Simulation summary

## NaLuP2S6 (space group P-1, triclinic)
r²SCAN results
vibrational entropy at 50 K: 36 J/(mol K)
vibrational entropy at 100 K: 100 J/(mol K)
vibrational entropy at 200 K: 209 J/(mol K)
vibrational entropy at 298 K: 290 J/(mol K)
vibrational entropy at 600 K: 449 J/(mol K)
vibrational entropy at 1000 K: 573 J/(mol K)

## KSn2Br5 (space group I4/mcm, tetragonal)
r2SCAN+rVV10 results
vibrational entropy at 50 K: 92.8 J/(mol K)
vibrational entropy at 100 K: 198.4 J/(mol K)
vibrational entropy at 200 K: 325.6 J/(mol K)
vibrational entropy at 298 K: 404.0 J/(mol K)
vibrational entropy at 600 K: 541.6 J/(mol K)
vibrational entropy at 1000 K: 643.2 J/(mol K)

## γ-barium metaphosphate (BaP2O6)
r²SCAN results
vibrational entropy at 50 K: 17.1 J/(mol K)
vibrational entropy at 100 K: 52.2 J/(mol K)
vibrational entropy at 200 K: 116.1 J/(mol K)
vibrational entropy at 298 K: 168.3 J/(mol K)
vibrational entropy at 600 K: 287.1 J/(mol K)
vibrational entropy at 1000 K: 390.6 J/(mol K)

## nickel(II) hexafluorosilicate (NiSiF6) (space group R-3, rhombohedral)
r2SCAN+U results
vibrational entropy at 50 K: 7.2 J/(mol K)
vibrational entropy at 100 K: 32.0 J/(mol K)
vibrational entropy at 200 K: 91.2 J/(mol K)
vibrational entropy at 298 K: 144.0 J/(mol K)
vibrational entropy at 600 K: 261.6 J/(mol K)
vibrational entropy at 1000 K: 358.4 J/(mol K)

## Na2MoO3(SeO3) (space group P213)
r²SCAN results
vibrational entropy at 50 K: 19 J/(mol K)
vibrational entropy at 100 K: 66 J/(mol K)
vibrational entropy at 200 K: 155 J/(mol K)
vibrational entropy at 298 K: 226 J/(mol K)
vibrational entropy at 600 K: 374 J/(mol K)
vibrational entropy at 1000 K: 495 J/(mol K)

## NaMgSb (space group P4/nmm, tetragonal)
r2SCAN+rVV10 results
vibrational entropy at 50 K: 14.7 J/(mol K)
vibrational entropy at 100 K: 42.6 J/(mol K)
vibrational entropy at 200 K: 84.6 J/(mol K)
vibrational entropy at 298 K: 112.5 J/(mol K)
vibrational entropy at 600 K: 163.2 J/(mol K)
vibrational entropy at 1000 K: 201.3 J/(mol K)

## CeVO4Cl (space group C2/m)
r²SCAN results
vibrational entropy at 50 K: 14.7 J/(mol K)
vibrational entropy at 100 K: 49.7 J/(mol K)
vibrational entropy at 200 K: 116.9 J/(mol K)
vibrational entropy at 298 K: 168.7 J/(mol K)
vibrational entropy at 600 K: 275.1 J/(mol K)
vibrational entropy at 1000 K: 360.5 J/(mol K)

## magnesium monoxide (MgO) (space group P6_3/mmc, hexagonal)
r²SCAN results
vibrational entropy at 50 K: 0.2 J/(mol K)
vibrational entropy at 100 K: 2.8 J/(mol K)
vibrational entropy at 200 K: 14.6 J/(mol K)
vibrational entropy at 298 K: 27.4 J/(mol K)
vibrational entropy at 600 K: 56.8 J/(mol K)
vibrational entropy at 1000 K: 81.0 J/(mol K)
experiment: MgO (Fm-3m): standard entropy = 26.94 J/(mol K) (298.15 K)

## Ba3La2(CO3)5F2 (space group C2/m, monoclinic)
r²SCAN results
vibrational entropy at 50 K: 54 J/(mol K)
vibrational entropy at 100 K: 184 J/(mol K)
vibrational entropy at 200 K: 410 J/(mol K)
vibrational entropy at 298 K: 578 J/(mol K)
vibrational entropy at 600 K: 937 J/(mol K)
vibrational entropy at 1000 K: 1245 J/(mol K)

## Tb2CuGe4O12 (space group P-1, triclinic)
r²SCAN results
vibrational entropy at 50 K: 30 J/(mol K)
vibrational entropy at 100 K: 104 J/(mol K)
vibrational entropy at 200 K: 256 J/(mol K)
vibrational entropy at 298 K: 382 J/(mol K)
vibrational entropy at 600 K: 659 J/(mol K)
vibrational entropy at 1000 K: 885 J/(mol K)

## rock-salt CsCl (space group Fm-3m)
r2SCAN+rVV10 results
vibrational entropy at 50 K: 24.8 J/(mol K)
vibrational entropy at 100 K: 51.4 J/(mol K)
vibrational entropy at 200 K: 83.6 J/(mol K)
vibrational entropy at 298 K: 103.0 J/(mol K)
vibrational entropy at 600 K: 137.6 J/(mol K)
vibrational entropy at 1000 K: 163.2 J/(mol K)
experiment: CsCl (CsCl type, Pm-3m): standard entropy = 100 J/(mol K) (298 K)

## NbPd2 (space group Immm, orthorhombic)
r²SCAN results
vibrational entropy at 50 K: 8.4 J/(mol K)
vibrational entropy at 100 K: 33.6 J/(mol K)
vibrational entropy at 200 K: 75.6 J/(mol K)
vibrational entropy at 298 K: 103.2 J/(mol K)
vibrational entropy at 600 K: 154.5 J/(mol K)
vibrational entropy at 1000 K: 192.3 J/(mol K)

## Ba2MgP2 (space group Cmc21)
r2SCAN+rVV10 results
vibrational entropy at 50 K: 23.0 J/(mol K)
vibrational entropy at 100 K: 64.5 J/(mol K)
vibrational entropy at 200 K: 131.0 J/(mol K)
vibrational entropy at 298 K: 176.5 J/(mol K)
vibrational entropy at 600 K: 261.0 J/(mol K)
vibrational entropy at 1000 K: 324.0 J/(mol K)

## Sr3US6 (space group R-3c, rhombohedral)
r2SCAN+rVV10 results
vibrational entropy at 50 K: 41 J/(mol K)
vibrational entropy at 100 K: 122 J/(mol K)
vibrational entropy at 200 K: 254 J/(mol K)
vibrational entropy at 298 K: 344 J/(mol K)
vibrational entropy at 600 K: 512 J/(mol K)
vibrational entropy at 1000 K: 638 J/(mol K)

## Sr3MgCoO6 (space group C2/c, monoclinic)
r2SCAN+U results
vibrational entropy at 50 K: 11 J/(mol K)
vibrational entropy at 100 K: 51 J/(mol K)
vibrational entropy at 200 K: 144 J/(mol K)
vibrational entropy at 298 K: 226 J/(mol K)
vibrational entropy at 600 K: 396 J/(mol K)
vibrational entropy at 1000 K: 531 J/(mol K)

## Mg2CdTeSe2 (space group Cmc2_1, orthorhombic)
r2SCAN+rVV10 results
vibrational entropy at 50 K: 37.8 J/(mol K)
vibrational entropy at 100 K: 90.6 J/(mol K)
vibrational entropy at 200 K: 171.0 J/(mol K)
vibrational entropy at 298 K: 225.6 J/(mol K)
vibrational entropy at 600 K: 326.4 J/(mol K)
vibrational entropy at 1000 K: 402.0 J/(mol K)

## ZnGeF4 (space group P-1)
r2SCAN+rVV10 results
vibrational entropy at 50 K: 18.0 J/(mol K)
vibrational entropy at 100 K: 53.4 J/(mol K)
vibrational entropy at 200 K: 117.6 J/(mol K)
vibrational entropy at 298 K: 166.8 J/(mol K)
vibrational entropy at 600 K: 263.4 J/(mol K)
vibrational entropy at 1000 K: 337.8 J/(mol K)

## Tl2PtCl6 (space group Fm-3m)
r2SCAN+rVV10 results
vibrational entropy at 50 K: 84.6 J/(mol K)
vibrational entropy at 100 K: 171.9 J/(mol K)
vibrational entropy at 200 K: 295.2 J/(mol K)
vibrational entropy at 298 K: 376.2 J/(mol K)
vibrational entropy at 600 K: 528.3 J/(mol K)
vibrational entropy at 1000 K: 641.7 J/(mol K)

## zinc-blende mercury(II) selenide (HgSe)
r2SCAN+rVV10 results
vibrational entropy at 50 K: 31.0 J/(mol K)
vibrational entropy at 100 K: 54.4 J/(mol K)
vibrational entropy at 200 K: 85.0 J/(mol K)
vibrational entropy at 298 K: 104.2 J/(mol K)
vibrational entropy at 600 K: 138.4 J/(mol K)
vibrational entropy at 1000 K: 163.8 J/(mol K)
experiment: standard entropy = 100.7 J/(mol K) (α, zincblende, 298.15 K, third-law value, low-temperature heat capacity)

## CuBO2 (space group I-42d, tetragonal)
r²SCAN results
vibrational entropy at 50 K: 5.2 J/(mol K)
vibrational entropy at 100 K: 18.4 J/(mol K)
vibrational entropy at 200 K: 42.8 J/(mol K)
vibrational entropy at 298 K: 64.8 J/(mol K)
vibrational entropy at 600 K: 117.6 J/(mol K)
vibrational entropy at 1000 K: 164.0 J/(mol K)

## CuZnCoF6 (space group C2/c, monoclinic)
r2SCAN+U results
vibrational entropy at 50 K: 14.4 J/(mol K)
vibrational entropy at 100 K: 55.8 J/(mol K)
vibrational entropy at 200 K: 145.8 J/(mol K)
vibrational entropy at 298 K: 217.8 J/(mol K)
vibrational entropy at 600 K: 361.8 J/(mol K)
vibrational entropy at 1000 K: 473.4 J/(mol K)

## AgCuZnF6 (space group P-31c, trigonal)
r²SCAN results
vibrational entropy at 50 K: 24.3 J/(mol K)
vibrational entropy at 100 K: 74.7 J/(mol K)
vibrational entropy at 200 K: 170.1 J/(mol K)
vibrational entropy at 298 K: 243.9 J/(mol K)
vibrational entropy at 600 K: 389.7 J/(mol K)
vibrational entropy at 1000 K: 501.3 J/(mol K)

## In2SnSe (space group I-42d, tetragonal)
r2SCAN+rVV10 results
vibrational entropy at 50 K: 36.4 J/(mol K)
vibrational entropy at 100 K: 80.0 J/(mol K)
vibrational entropy at 200 K: 139.6 J/(mol K)
vibrational entropy at 298 K: 177.6 J/(mol K)
vibrational entropy at 600 K: 246.0 J/(mol K)
vibrational entropy at 1000 K: 296.8 J/(mol K)

## ordered Mg0.5Cd0.5Se (space group P-4m2, tetragonal)
r2SCAN+rVV10 results
vibrational entropy at 50 K: 12.6 J/(mol K)
vibrational entropy at 100 K: 30.0 J/(mol K)
vibrational entropy at 200 K: 57.0 J/(mol K)
vibrational entropy at 298 K: 75.2 J/(mol K)
vibrational entropy at 600 K: 108.8 J/(mol K)
vibrational entropy at 1000 K: 134.2 J/(mol K)